At the r²SCAN+rVV10 level, WO2Cl2 (space group Pmc21) shows a calculated electronic band gap Eg in the nonpolar reference state of 2.10 eV.